When TiRuRhAl (space group P4mm) is calculated with PBEsol, the entropy at 298.15 K is 102.20 J/(mol K). When RbTlO<sub>2</sub> (space group R-3m) is calculated with PET-OMAD-S (machine-learned potential), the entropy at 298.15 K is 126.80 J/(mol K).